Simulation summary

triclinic GaLaBa2Se5 [P-1]; r2SCAN+rVV10; electron band mass 0.63 m₀